Simulation summary

| crystal | space group | functional | average DOS within approximately ±0.2 eV of the Fermi level [states/eV per atom] |
|---|---|---|---|
| Cd3Au4Zr2 | C2/m | AM05 | 0.443 |